Computed values

AlIn2P2As (Imm2, orthorhombic)
functional: PBEsol+D3
volume of the conventional unit cell: 287.6 Å³
number of formula units Z: 2

Be2AlCN (P63/mmc)
functional: DFT (r2SCAN)
volume of the conventional unit cell: 81.10 Å³
number of atoms in the cell: 10

Ca6Sc2Cu3Au5 (I4mm)
functional: DFT (r2SCAN)
volume of the conventional unit cell (Z = 2): 698.5 Å³
volume per atom: 21.83 Å³

3R-InAgO2
functional: HSE06+D3
volume of the conventional unit cell (hexagonal axes, Z = 3): 172.6 Å³